Fm-3m Ag(111) on P-3m1 CaCd2P2(0001); r2SCAN+rVV10 with HSE06 band edges (remark: this method failed a lab check: a barrier's change between two metals on one substrate); Schottky barrier height for electrons 1.08 eV; Schottky barrier height for holes 0.538 eV
YPt2/ZnSe (110) interface; r2SCAN with HSE06 band edges (remark: this method failed its lab check); Schottky barrier height for electrons 0.80 eV; Schottky barrier height for holes 1.50 eV
orthorhombic perovskite-structured LaInO3 (100) covered by Ni (001); r2SCAN+rVV10 with HSE06 band edges; Schottky barrier height for electrons 1.42 eV
cubic BAs (110) covered by cubic Sc3InN (100); r2SCAN+rVV10 with HSE06 band edges (remark: this method failed a lab check: a barrier's change between two metals on one substrate); Schottky barrier height for electrons 1.45 eV; Schottky barrier height for holes 0.301 eV
Cmcm SrSn(010) on P-6m2 InSe(0001); r2SCAN+rVV10 with HSE06 band edges (remark: this method failed a lab check: a barrier's change between two metals on one substrate); Schottky barrier height for electrons -0.27 eV; Schottky barrier height for holes 1.37 eV
cubic Rb2PbCl6 (110) covered by fcc Au (110); r2SCAN+rVV10 with HSE06 band edges (remark: this method failed a lab check: a barrier's change between two metals on one substrate); Schottky barrier height for electrons -0.000786 eV; Schottky barrier height for holes 2.28 eV
Al (100)/ML α-In2Se3 (octahedral In down) contact; r2SCAN+rVV10 with HSE06 band edges (remark: the sheet didn't stay whole; this method failed a lab check: a barrier's change between two contacts, against spectra); Schottky barrier height for electrons 0.271 eV; Schottky barrier height for holes 1.27 eV
fluorine on an interstitial interface site of a TiGe2(010) film on Ge(001), 1.24×10¹⁴ per cm²; HSE (remark: another sort of site lies lower; an idealized interface; the same calculation in r2SCAN failed its lab check); ΦBn 0.62 eV; valence-band Schottky barrier 0.13 eV
Zr3Ga2/c-BN (001) interface; r2SCAN with HSE06 band edges (remark: this method failed its lab check); Schottky barrier height for electrons 3.17 eV; Schottky barrier height for holes 2.61 eV
amorphous Lu0.8Hf0.2O1.6 on GaN; r2SCAN with hybrid band edges (remark: a learned potential made the glass; this method failed a lab check: barrier for electrons); conduction band offset (Lu0.8Hf0.2O1.6 minus GaN) 1.299 eV
tetragonal AgGaSe2 (101) covered by fcc Ag (110); r2SCAN+rVV10 with HSE06 band edges (remark: this method failed a lab check: a barrier's change between two metals on one substrate); Schottky barrier height for electrons 0.528 eV; Schottky barrier height for holes 0.861 eV; vs experimental value: Ag on AgGaSe2: Schottky barrier for holes 0.79 eV (IPEYS)
Pm-3m ThTe(111) on C2/c SrAl4O7(100); r2SCAN+rVV10 with HSE06 band edges (remark: this method failed a lab check: a barrier's change between two metals on one substrate); Schottky barrier height for electrons 0.79 eV; Schottky barrier height for holes 4.80 eV
Ti3SiC2 on CdZnTe2(001); r2SCAN with HSE06 band edges (remark: this method failed a lab check: a barrier's change between two contacts on one III–V crystal; this method failed a lab check: a barrier's change between two nitrides or other such compounds on Si or Ge); Schottky barrier height for electrons 0.467 eV; Schottky barrier height for holes 1.01 eV
monolayer MoSe2 on TaSe2; r2SCAN+rVV10 with HSE06 band edges (remark: this method failed a lab check: a barrier's change between two contacts, against spectra); Schottky barrier height for electrons 1.586 eV; Schottky barrier height for holes 0.219 eV
Lu/BP (110) interface; r2SCAN with HSE06 band edges (remark: this method failed a lab check: a barrier's change between two contacts on one III–V crystal; this method failed a lab check: a barrier's change between two nitrides or other such compounds on Si or Ge); Schottky barrier height for electrons 1.25 eV; Schottky barrier height for holes 0.695 eV
trigonal Mg3Nb6O11 (11-20) covered by fluorite-type NiSi2 (110); r2SCAN+rVV10 with HSE06 band edges (remark: this method failed a lab check: a barrier's change between two metals on one substrate); Schottky barrier height for electrons 0.508 eV; Schottky barrier height for holes 0.673 eV
junction between (010)-oriented ScSi and (001)-oriented Si; HSE (remark: an idealized interface; the same calculation in r2SCAN failed its lab check); ΦBn -0.01 eV; valence-band Schottky barrier 1.16 eV
orthorhombic MgB4 (100) covered by fcc Ag (111); r2SCAN+rVV10 with HSE06 band edges (remark: this method failed a lab check: a barrier's change between two metals on one substrate); Schottky barrier height for electrons 1.25 eV; Schottky barrier height for holes -0.578 eV
Pt/InAs (001) interface; r2SCAN with HSE06 band edges (remark: this method failed a lab check: a barrier's change between two contacts on one III–V crystal; this method failed a lab check: a barrier's change between two nitrides or other such compounds on Si or Ge); Schottky barrier height for electrons -0.35 eV; Schottky barrier height for holes 0.60 eV
In2O3 (01−12) (corundum type) covered by Ru (0001); r2SCAN+rVV10 with HSE06 band edges; Schottky barrier height for electrons -0.0298 eV
Ta (111)/ML HfSe2 contact; r2SCAN+rVV10 with HSE06 band edges (remark: this method failed a lab check: a barrier's change between two contacts, against spectra); Schottky barrier height for electrons 0.259 eV; Schottky barrier height for holes 0.877 eV
P21/m ZrTe3(001) on I-42m Cu2CdSnS4(001); r2SCAN+rVV10 with HSE06 band edges (remark: this method failed a lab check: a barrier's change between two metals on one substrate); Schottky barrier height for electrons 0.58 eV; Schottky barrier height for holes 0.49 eV
CaSi/Ge (001) interface; r2SCAN with HSE06 band edges; Schottky barrier height for electrons 0.480 eV; Schottky barrier height for holes 0.172 eV
Pd3Pb on AlP(110); r2SCAN with HSE06 band edges (remark: this method failed its lab check); Schottky barrier height for electrons 0.83 eV; Schottky barrier height for holes 1.42 eV
cubic CdS (111)A covered by fcc Pd (111); r2SCAN+rVV10 with HSE06 band edges (remark: this method failed a lab check: a barrier's change between two metals on one substrate); Schottky barrier height for electrons 1.00 eV; Schottky barrier height for holes 1.11 eV; vs experimental value: Pd on CdS: Schottky barrier for electrons 0.62 eV (298 K, chemically prepared surface, photoresponse)
CuAl2 on AlGaN2(000-1); r2SCAN with HSE06 band edges (remark: this method failed its lab check); Schottky barrier height for electrons 1.15 eV; Schottky barrier height for holes 3.03 eV
NiGe/SiGe (001) interface; r2SCAN with HSE06 band edges; Schottky barrier height for electrons 0.70 eV; Schottky barrier height for holes 0.33 eV
a-Y0.6Al0.4O1.29N0.14/GaN interface; r2SCAN with hybrid band edges (remark: a learned potential made the glass; this method failed a lab check: barrier for electrons); conduction band offset (Y0.6Al0.4O1.29N0.14 minus GaN) 1.67 eV
Hf2Ga3/ZnO (10-10) interface; r2SCAN with HSE06 band edges (remark: this method failed its lab check); Schottky barrier height for electrons -0.45 eV; Schottky barrier height for holes 2.95 eV
tetragonal RbAlF4 (001) covered by fcc Al (100); r2SCAN+rVV10 with HSE06 band edges (remark: this method failed a lab check: a barrier's change between two metals on one substrate); Schottky barrier height for electrons 6.46 eV; Schottky barrier height for holes 3.20 eV
P42/mnm RuO2(100) on Pbcn AlTaO4(010); r2SCAN+rVV10 with HSE06 band edges (remark: this method failed a lab check: a barrier's change between two metals on one substrate); Schottky barrier height for electrons 3.06 eV; Schottky barrier height for holes 1.93 eV
Tb/InGaP2 (001) interface; r2SCAN with HSE06 band edges (remark: this method failed a lab check: a barrier's change between two contacts on one III–V crystal; this method failed a lab check: a barrier's change between two nitrides or other such compounds on Si or Ge; 4f levels left out); Schottky barrier height for electrons 0.698 eV; Schottky barrier height for holes 1.04 eV